DFT results

## AsSSn4Te2 [#10]
r2SCAN+rVV10 results
C46: 17.8 GPa